Computed values

formula  symmetry  system  method  result
tetragonal Au3Ni  P4/mmm  -  HSE06  lowest Γ-point phonon frequency excluding acoustic modes (imaginary reported as negative) 77.49 cm-1
monoclinic NaNi(SO4)F·2H2O  P2_1/m  -  r2SCAN+U shifted to the HSE06 gap  energy at which direct absorption first reaches 1 per micrometre 6.26 eV; calculated optical absorption onset relative to Eg 0.10 eV; energy at which direct absorption first reaches 10 per micrometre 6.83 eV; direct absorption coefficient at 589 nm 0.00 per μm; ideal PCE at 0.5 μm absorber thickness (direct transitions only) 0.0 %
wurtzite GaN  P63mc  carriers: holes  PBEsol, with HSE06's band energies  hole mobility μh along the most favorable axis, calculated with full matrix elements 67 cm2/V·s; ab-plane hole mobility μh for tetragonal, trigonal or hexagonal symmetry 67 cm2/V·s; c-axis hole mobility (tetragonal, trigonal or hexagonal crystal) 49 cm2/V·s; hole weighted mobility μw (mobility × DOS mass^(3/2)) 180 cm2/V·s; hole momentum relaxation time 53 fs; absolute value of the Seebeck coefficient S at p = 10¹⁸ cm⁻³ (p-type, same model) 560 μV/K
monoclinic MnCrB  C2/m  -  r²SCAN  calculated bandgap energy 0.00 eV
trigonal Ti2Fe3Si  P-3m1  -  r²SCAN  me* 0.67 m0
trigonal Ga2Ag2LaSr  P-3m1  ε_[11-20] = +1.2%, uniaxial  r²SCAN  lowest Γ-point phonon frequency excluding acoustic modes (imaginary reported as negative) 68.56 cm-1
rhombohedral CsClF6  R-3m  ε_[11-20] = -1%, uniaxial  LDA  calculated minimum direct energy gap 3.345 eV
TlSeO4  R32  -  r²SCAN  minimum selenium–oxygen bond distance d_min 1.62 Å; minimum thallium–oxygen bond distance d_min 2.26 Å
Mn2Co2NiPtAl2  P-4m2  -  r²SCAN  Fermi-level DOS including spin-orbit effects 0.22 per eV per atom; cohesive energy with SOC 4.67 eV atom⁻¹
ErMnO3  Pnma  at 300 K  r2SCAN+U  lattice thermal conductivity along the a axis within a single 100 nm grain 3.2 W/mK; κL ∥ b (within one 100 nm grain) 4.4 W/mK; κL along c in a single 100 nm grain 3.6 W/mK
tetragonal Ag5Cu3  P4mm  -  r²SCAN  average volume of copper atoms by Bader partitioning 12.3 Å^3; average volume of silver atoms by Bader partitioning 16.8 Å^3
hexagonal AuLa3GeS7  P6_3  -  r²SCAN  αe 1.70; electron-polaron binding energy Eb 53 meV; effective mass of the electron polaron 1.4 m0; average longitudinal optical (LO) phonon energy 31 meV